Calculations on Ga(Ge) in A15 Cr3Ge (doped with 12.5% gallium) with r²SCAN yield a density of states within about 0.4 eV of the Fermi energy of 0.708 states/eV per atom.